Computed values

According to r2SCAN+rVV10, Hg4 S4 Sn1 Te1 (R3m) has a volume of the conventional unit cell (hexagonal axes, Z = 3) of 681.6 Å³.
At the PBE level, GeFeH2 (Cmmm) shows a cell volume (Z = 4) of 137.3 Å³.
At the PBEsol level, Al2 Ga1 O6 Sc1 (Cm) shows a unit cell volume (20 atoms) of 213.2 Å³ and a volume per atom of 10.66 Å³.
According to MACE-MPA-0 (machine-learned potential), BaCaYBiO6 (F-43m) has a unit cell volume of 643.1 Å³ and a number of atoms in the cell of 40.